Computed values

Q: What does DFT (r2SCAN) give for Ba3Mg4In4 (space group Immm, #71)?
A: The elastic shear modulus is 20.6 GPa, the Young's modulus of elasticity is 50.8 GPa, the Poisson's coefficient ν is 0.23, the volumetric mass density is 4.58 g/cc, the bulk modulus B is 31.0 GPa and the universal anisotropy is 0.25.

Q: What does r2SCAN+rVV10 give for C6H15NO4 (space group P-3, #147)?
A: The density of states effective mass for electrons is 1.6 mₑ, the effective DOS Nc (T = 300 K) is 5e+19 per cm³, the CB1–CB2 separation is 0.14 eV, the effective mass of a hole (m*h) is 8.8 mₑ, the density-of-states mass md* for holes is 12 mₑ and the effective density of states at the valence band edge at 300 K is 1.1e+21 per cm³.

Q: What does DFT (r2SCAN) give for Sc5PtCu2 (space group I4/mcm, #140)?
A: The real part of the relative permittivity at 633 nm is -4.3 and the imaginary part of the dielectric function at 633 nm is 14.

Q: What does r2SCAN+rVV10 give for C4H17N2O12P3Zn2 (space group Pc)?
A: The me*[010] is 0.72 mₑ, the electron effective mass at 18° from [101] is 1.0 mₑ and the electron effective mass at 2° from [10−1] is 1.2 mₑ.

Q: What does r2SCAN with HSE06 band edges give for F on O's site in Sr3InRhO6 (space group R-3c) (in the growth that favours it most) (remark: further charges may be stable)?
A: The E_f(q = +1, EF = E_VBM) is -0.15 eV, the E_f(q = 0, EF = E_VBM) is 2.14 eV and the E_f(q = -1, EF = E_VBM) is 4.87 eV.

Q: What does DFT (r2SCAN) give for Rb2Al2Si3O10 (space group Fdd2) (remark: signs depend on the cell's orientation)?
A: The e15 is 0.23 C/m², the e24 is -0.14 C/m², the e31 is 0.07 C/m², the e32 is 0.15 C/m² and the e33 is 0.61 C/m².

Task: estimate the DFT (r2SCAN) result for NbFeAs (space group Pnma, #62).
Answer: maximum phonon wavenumber 296 1/cm, average phonon frequency 182 1/cm, Debye temp. (from avg. phonon frequency) 350 K, width of the largest phonon bandgap 0 1/cm, vibrational zero-point energy 33.9 meV per atom and specific isochoric heat capacity cv at T = 298 K 0.311 J/g·K

Task: estimate the r2SCAN + SOC result for CuInTeS (space group R3m, #160) (remark: The undoped crystal's own electrons and holes change the coefficient by 10 μV/K or more up to 10²¹ per cm³ at 300 K, up to 10²¹ at 600 K and up to 10²¹ at 900 K, and the second set's often at heavier doping and lower temperature too. Those values, of which some even have their sign reversed, hang on the overlap, and on giving electrons and holes the same relaxation time. r2SCAN can close a real gap. HSE06 gives these bands no gap).
Answer: Seebeck coefficient α at 300 K without doping -13 μV K⁻¹, Seebeck coefficient α at 600 K without doping -30 μV K⁻¹ and Seebeck coefficient α at 900 K without doping -37 μV K⁻¹

Task: estimate the optPBE-vdW result for chlorine incorporated on the selenium sublattice in SrLaAgSeTe2 (space group Cmcm, #63) (1 of 6 replaced).
Answer: calculated widest band gap in the vicinity of the Fermi level 1.165 eV and calculated highest occupied to lowest unoccupied eigenvalue gap 0.000 eV

Q: What does r2SCAN+DMFT at 600 K with a fixed double counting give for Co3Ni4 (space group Immm, #71)?
A: The magnetic-ion contribution to the states at the poorer edge of the DMFT gap (0 if there is no gap or a wide band sets it) is 0.00 %.

Q: What does DFT (r2SCAN) give for Pt2FeAl (space group I4/mmm) (remark: metallic, and in good metals electrons carry most of the heat)?
A: The B/G is 2.45, the compressional wave velocity is 4.86 km/s, the transverse sound velocity is 2.50 km/s, the mean sound speed is 2.80 km/s, the Debye temperature TD is 345 K and the minimum phonon thermal conductivity is 0.94 W/(m K).

Q: What does r2SCAN+rVV10 give for Rb4Ag3Cl10 (space group I4/mmm, #139)?
A: The light transmittance τv of a 10 nm layer is 91 %, the spectral width of the indefinite-permittivity range is 0.08 eV and the average interband contribution to Im(ε) in the 800–2500 nm range is 8.1.

Q: What does r2SCAN+D3(BJ)-ATM give for antimony incorporated on the phosphorus sublattice (next to 4 In) in InGaPAs (space group P-4m2, #115) (1 of 8 replaced)?
A: The substitutional energy is 0.79 eV.

Q: What does rigid-ion Morse (force field) give for rutile SnO2 (space group P42/mnm) (+1.6% uniaxial strain along [110])?
A: The lowest optical-branch frequency at the BZ center (negative for an imaginary mode) is 170.0 1/cm.

Q: What does r2SCAN shifted to the HSE06 gap give for BaPb(BO3)2 (space group R-3, #148)?
A: The absorption threshold for vertical transitions at α = 1 μm⁻¹ is 4.09 eV, the calculated excess of the optical onset over the energy gap is 0.54 eV, the absorption threshold for vertical transitions at α = 10 μm⁻¹ is 4.50 eV, the 589 nm absorption coefficient due to k-conserving transitions is 0.00 per μm and the ideal solar cell efficiency η (thickness L = 0.5 μm, direct absorption) is 0.0 %.

Task: estimate the DFT (r2SCAN) result for Gd2UO6 (space group Immm, #71).
Answer: absolute value of the spin moment μS at the Gd site (SOC included) 6.84 μ_B

Q: What does hybrid DFT (HSE06) give for As on Si's site next to S on Si's site in diamond cubic Si (space group Fd-3m)?
A: The complex binding energy (positive = bound) for p-type limit, EF = Ev is -0.25 eV, the complex binding energy (positive = bound) for EF = Ev + Eg/2 is 0.86 eV, the complex binding energy (positive = bound) for n-type limit, EF = Ec is 1.28 eV and the complex binding energy (positive = bound) for neutral defects is 1.28 eV.

Q: What does a fit to the RPA's screening (on r2SCAN's bands) give for SrPbHf2O6 (space group Pmn21)?
A: The range-separation parameter is 1.40 Å⁻¹.

Task: estimate the hybrid DFT (HSE06) result for the random-alloy phase of (Y0.9375Sb0.0625)2O3 (space group Ia-3, #206).
Answer: calculated Eg^SOC 3.99 eV

Q: What does DFT (r2SCAN) give for CaSc2Ga4 (space group Immm)?
A: The absolute value of the nuclear quadrupole coupling constant of scandium is 6.43 MHz and the frequency of the uppermost Sc NQR line is 1.37 MHz.

Task: estimate the r2SCAN+U result for Cu3MgCo4O12 (space group Im-3, #204).
Answer: EFG Vzz (O) -12.0 ×10²¹ V/m², quadrupole asymmetry parameter for oxygen 0.09, absolute value of the nuclear quadrupole coupling constant of oxygen 7.42 MHz and frequency of the uppermost O NQR line 2.22 MHz

Task: estimate the HISS result for the (100) surface of K2HgGeSe4 (space group I-42m) (4.0 Å film).
Answer: calculated electronic band gap 3.10 eV

Task: estimate the r2SCAN+rVV10 result for K6MnSe4 (space group P63mc).
Answer: me* 0.41 mₑ

Q: What does DFT (r2SCAN) give for TaNi2P (space group Pnma, #62)?
A: The L* value is 78, the CIELAB a* (+ red, − green) is 0.00, the CIELAB yellow-blue coordinate b* is 1 and the chroma (C*ab) is 1.